Simulation summary

## trigonal SrAl2Ge2O8 [No. 147]
DFT (r2SCAN) results
formation enthalpy: -2.67 eV per atom

## orthorhombic Ba2CuO3 (barium copper oxide) [No. 71]
HISS results
lowest ω_opt(Γ) (< 0 if imaginary): 91.80 cm-1

## AuAg4In [Cmmm], (100) surface, 8.2 Å film
DFT (r2SCAN) results
remark: doubtful
density of electronic states g(E) within roughly 0.2 eV on either side of the Fermi level: 0.303 states/eV per atom

## ZnPuO4 [Pnc2]
r2SCAN+U results
Pu local moment: 1.89 μ_B